formula & symmetry & functional & remark & result \\
\hline
hexagonal CuKSe & P63/mmc, hexagonal & r2SCANh & - & unit cell volume (Z = 2) 144.5 Å³ \\
Pb2Cu2Cl7 & C2/m & r2SCAN+U+rVV10 & - & unit cell volume 600.8 Å³; number of formula units Z 2 \\
WNbSiGe & Pmm2 & r2SCAN & - & unit-cell volume 127.8 Å³; number of formula units Z 2 \\
tetragonal NpCsO4 & P4/mmm, tetragonal & r2SCAN & - & conventional cell volume (Z = 1) 114.3 Å³ \\
tetragonal TiNb8 & I4/mmm, tetragonal & HSE06 & - & conventional cell volume 318.9 Å³; number of atoms in the cell 18 \\
tetragonal Ti8Ba4As8O3 & P4/mmm, tetragonal & r2SCAN & - & unit cell volume 482.5 Å³; number of formula units Z 1 \\
monoclinic BiBaO2Br & C2/m, monoclinic & vdW-DF3-opt2 & - & volume of the conventional unit cell (Z = 4) 461.2 Å³; volume per atom 23.06 Å³ \\
tetragonal CuPN2 & I-42d, tetragonal & PBEsol & - & cell volume 152.7 Å³; number of formula units Z 4 \\
trigonal Mg2SrAsSb & P3m1, trigonal & r2SCAN & - & unit cell volume 138.4 Å³; number of formula units Z 1; volume per atom 27.68 Å³ \\
rhombohedral TlNaO2 & R-3m, rhombohedral & r2SCAN+rVV10 & - & conventional cell volume (hexagonal axes, 12 atoms) 158.7 Å³; volume per atom 13.23 Å³ \\
rhombohedral CdPbTe2 & R-3m, rhombohedral & LDA & - & conventional cell volume (hexagonal axes, 12 atoms) 353.1 Å³ \\
monoclinic Li5SbO5 & C2/m, monoclinic & r2SCAN+rVV10 & - & cell volume V (22 atoms) 210.8 Å³ \\
C4H6NiS6 & P21/c & r2SCAN+rVV10 & - & unit cell volume 489.9 Å³; number of formula units Z 2 \\
orthorhombic Ni5CoFe & Imm2, orthorhombic & PBEsol & - & cell volume V 146.9 Å³; number of atoms in the cell 14 \\
Nb2Sn3Pb & Fdd2 & r2SCAN & - & unit cell volume 1102 Å³; number of atoms in the cell 48 \\
cinnabar-type mercury(II) telluride & - & r2SCAN+D4 & - & unit cell volume (6 atoms) 188.9 Å³; volume per atom 31.48 Å³ \\
monoclinic Ni2Pt4Co3 & C2/m, monoclinic & MACE-MPA-0 (machine-learned potential) & - & cell volume V 238.9 Å³; number of formula units Z 2 \\
orthorhombic WZr2Ge6 & C222, orthorhombic & PBE & - & unit cell volume (Z = 2) 313.5 Å³ \\
magnesium aluminium oxide spinel & Fd-3m, cubic & PBE0 & - & unit cell volume 527.0 Å³; number of atoms in the cell 56 \\
tetragonal Ni2LaAs2 & P4/nmm, tetragonal & r2SCAN & - & volume of the conventional unit cell (10 atoms) 170.1 Å³ \\
ilmenite (iron titanium trioxide) & - & B3LYP & - & conventional cell volume (hexagonal axes, Z = 6) 325.2 Å³; volume per atom 10.84 Å³ \\
orthorhombic ordered AgCl0.5Br0.5 & Amm2, orthorhombic & PET-OMat-S (machine-learned potential) & doubtful: it relaxed to a cell whose proportions differ from the given one's by over 8% & cell volume 192.5 Å³; number of atoms in the cell 8 \\
tetragonal PdPt5 & P4/mmm, tetragonal & LDA & - & cell volume 88.30 Å³; number of formula units Z 1 \\
monoclinic HgAg2SiS2Te2 & C2, monoclinic & PET-MAD-S 1.6 (machine-learned potential) & - & conventional cell volume (16 atoms) 422.6 Å³ \\
orthorhombic CoLi2Cl4 & Cmmm, orthorhombic & r2SCAN & - & cell volume 265.9 Å³; number of atoms in the cell 14; volume per atom 18.99 Å³ \\
orthorhombic tin sesquiselenide & Pnma, orthorhombic & PBEsol & - & cell volume (Z = 4) 513.4 Å³ \\
tetragonal AgNi4Ca2Sb3 & P-4m2, tetragonal & HISS & - & cell volume (10 atoms) 189.2 Å³ \\
2H-TaS2 & P63/mmc & r2SCAN+D3(BJ) & - & unit cell volume (6 atoms) 117.3 Å³ \\
tetragonal Al2IrNb & I-4m2, tetragonal & r2SCAN & - & unit cell volume 122.3 Å³; number of formula units Z 2; volume per atom 15.29 Å³ \\
Ca3Br5Cl & Cmmm & r2SCAN+rVV10 & - & cell volume 1156 Å³; number of formula units Z 4 \\
tetragonal Al2NiRu & I4/mmm, tetragonal & PBEsol & - & unit cell volume 200.4 Å³; number of atoms in the cell 16 \\
monoclinic RuInI6 & C2, monoclinic & r2SCAN+rVV10 & - & volume of the unit cell (Z = 2) 579.2 Å³ \\